First-principles data

Task: estimate the PBEsol result for ordered Cd0.75Zn0.25Te0.25S0.75 (space group R3m).
Answer: longitudinal speed of sound in a polycrystal 4.019 km/s, transverse speed of sound in a polycrystal 1.891 km/s and elastic Debye temperature 215.5 K

Task: estimate the HSE06 result for ZrNI (space group P-3m1).
Answer: calculated least direct gap 2.77 eV

Task: estimate the PBEsol result for CdInGaTe4 (space group I-4).
Answer: elastic constant C33 42.90 GPa, elastic constant C44 21.60 GPa, highest zone-centre vibration of the computed cell 211.0 cm⁻¹, energy of mixing from CdIn2Te4 and CdGa2Te4 in the I-4 structure -3.549 meV/atom, Poisson's ratio (Hill average) 0.264 and longitudinal speed of sound in a polycrystal 2.958 km/s

Task: estimate the r2SCAN result for the potassium chromium silver arsenide K3Cr2AgAs4 (space group C2/m).
Answer: volume 26.9 Å³/atom

Q: What does HSE06 give for LiSrBi intermetallic (space group P-62m)?
A: The calculated band gap is 1.18 eV.

Q: What does r2SCAN+D4 give for MoO2S (space group Amm2)?
A: The holes' least distance to the next band, among the states near their edge is 0.49 eV, the hole mass in the lightest direction is 0.72 mₑ, the hole mass in the heaviest direction is 2.78 mₑ, the holes' distance to the next band at their edge is 0.65 eV and the mean mass of the heavier carrier is 1.42 mₑ.

Task: estimate the PBE result for Li3Sn intermetallic (space group Fm-3m).
Answer: net moment 0.00 μB/atom

Q: What does HSE06 give for the gallium vanadium oxide Ga3VO7 (space group R3m)?
A: The calculated least direct gap is 5.01 eV.

Task: estimate the r2SCAN result for LuAg2In intermetallic (space group Fm-3m).
Answer: net moment 0.00 μB/atom

Q: What does PBE give for YAuGa intermetallic (space group P6_3/mmc)?
A: The energy of formation is -0.82 eV/atom.

Task: estimate the r2SCAN result for hcp yttrium (space group P6_3/mmc) ((0001) in-plane biaxial strain of +0.5%).
Answer: density of states within about 0.2 eV of the Fermi level 1.853 states/eV per atom, mean Fermi velocity 2.832 10⁵ m/s, Drude plasma energy (mean over directions) 3.892 eV, Drude plasma energy (in the basal plane) 3.181 eV, Drude plasma energy (along c) 5.019 eV and resistivity times mean free path, ρλ (mean over directions) 10.95 10⁻¹⁶ Ω m²

Q: What does the learned potential PET-MAD (on structures that it relaxed and DFT didn't) give for potassium pentafluoroantimonate(III) (space group Cmcm) (ion: K, by: vacancy)?
A: The migration barrier for K by vacancies, by a learned potential is 0.52 eV and the migration barrier for K by vacancies in all three directions, by a learned potential is 1.09 eV.

Task: estimate the an independent-particle absorption spectrum (r2SCAN+rVV10, shifted to HSE06's gap) result for the lithium copper sulfide LiCuS (space group P6_3/mmc).
Answer: birefringence at 589 nm 0.547, refractive index at 589 nm 2.87 and calculated height of the onset of absorption above the band gap 0.02 eV

Task: estimate the r2SCAN+rVV10 result for cubic KBH4 (space group F-43m).
Answer: density 1.27 g/cm³, energy above competing phases 7 meV/atom and cohesive energy 3.22 eV/atom
Experiment gives it a density of 1.178 g/cm³ (cubic).

Task: estimate the r2SCAN, of the electrons alone, at long wavelengths result for hexagonal perovskite barium nickelate.
Answer: refractive index 2.360 and birefringence 0.698

Q: What does r2SCAN give for HfSiC2 (space group P-4m2)?
A: The volume is 13.0 Å³/atom.

Task: estimate the r2SCAN result for Sr2NiIrO6 (space group R-3).
Answer: volume 12.1 Å³/atom

Task: estimate the r2SCAN+rVV10 result for the cesium rubidium manganese chloride Cs2RbMnCl6 (space group C2/m).
Answer: density 3.29 g/cm³, energy above competing phases 24 meV/atom and cohesive energy 3.38 eV/atom

Q: What does PBEsol give for Pd2In3 intermetallic (space group P-3m1)?
A: The volume is 19.6 Å³/atom.

Task: estimate the PBE result for hcp rhenium.
Answer: lowest optical phonon at the zone centre (negative if imaginary) 85.72 cm⁻¹

Task: estimate the G0W0 with the Bethe-Salpeter equation (from r2SCAN) result for YH2Br (space group P21/m).
Answer: energy of the lowest direct exciton by G0W0 and the Bethe-Salpeter equation 4.15 eV and calculated binding energy of the exciton that the optical gap counts 0.36 eV

Task: estimate the r2SCAN+rVV10 result for the strontium beryllium hydride SrBeH4 (space group I4_1/amd).
Answer: net moment 0.00 μB/atom

Task: estimate the PBE result for the lithium cobalt oxide LiCo3O4 (space group Cmmm) (pressurized to 20 GPa).
Answer: net moment 0.34 μB/atom

Q: What does G0W0 with spin-orbit coupling give for thortveitite-type Cd2As2O7 (space group C2/m)?
A: The calculated band gap is 4.43 eV.

Q: What does r2SCAN give for TaVW2 intermetallic (space group P4/mmm) (at the lattice parameters of TaNbW2)?
A: The resistivity times mean free path, ρλ (in the basal plane) is 6.256 10⁻¹⁶ Ω m² and the resistivity times mean free path, ρλ (along c) is 6.258 10⁻¹⁶ Ω m².

Q: What does r2SCAN+rVV10 give for β-K2SO4-type rubidium molybdate?
A: The density is 3.99 g/cm³, the energy above competing phases is 7 meV/atom and the cohesive energy is 5.01 eV/atom.
Experiment gives it a density of 3.831 g/cm³ (II, orthorhombic, Pmcn setting, X-ray powder diffraction).

Q: What does PET-MAD-S 1.6 (machine-learned potential) give for a sheet of SnGeTe2 (+4% biaxial strain in its plane) (remark: doubtful: it relaxed to a cell whose proportions differ from the given one's by over 8%)?
A: The lowest optical phonon at the zone centre (negative if imaginary) is 53.05 cm⁻¹.

Task: estimate the HSE06@PBE result for h-boron nitride (space group P6_3/mmc) ([11-20], [1-100] shear strain component = +2.25%).
Answer: calculated band gap 4.79 eV
In experiments on unstrained BN (hexagonal, P63/mmc), the band gap is 6.4 eV (approximate).

Q: What does r2SCAN+rVV10 give for SnBaRb2Po4 (space group I-42m)?
A: The bulk modulus is 17 GPa.

Task: estimate the r2SCAN+rVV10 result for K2SiTe3 (space group P-1).
Answer: density 3.67 g/cm³, energy above competing phases 11 meV/atom and cohesive energy 3.14 eV/atom

Q: What does PET-OMAD-S (machine-learned potential) give for rock-salt RbI (space group Fm-3m)?
A: The shear modulus (Hill average) is 4.97 GPa, the Young's modulus (Hill average) is 12.95 GPa, the elastic constant C11 is 25.89 GPa, the elastic constant C12 is 3.56 GPa, the elastic constant C44 is 2.68 GPa and the Poisson's ratio (Hill average) is 0.304.
As measured, it has a shear modulus of 5.02 GPa (rock salt, 300 K, Hill average of measured single-crystal constants, ultrasonic pulse), a Young's modulus of 13.04 GPa (NaCl structure, polycrystal, 298 K, Voigt-Reuss-Hill average of single-crystal constants, from single-crystal elastic constants), a C11 of 25.6 GPa (single crystal, 298 K, adiabatic), a C12 of 3.6 GPa, a C44 of 2.81 GPa (single crystal, 240 K) and a Poisson's ratio of 0.31 (polycrystal, 298 K).

Q: What does r2SCAN+rVV10 give for MoTeSe (space group P-6m2)?
A: The net moment is 0.00 μB/atom.